r2SCAN+rVV10 gives AgZn2InTe4 (space group I-42m) an elastic constant C11 of 63.4 GPa, an elastic constant C12 of 40.2 GPa, an elastic constant C13 of 41.0 GPa, an elastic constant C33 of 64.6 GPa, an elastic constant C44 of 25.2 GPa and an elastic constant C66 of 25.3 GPa.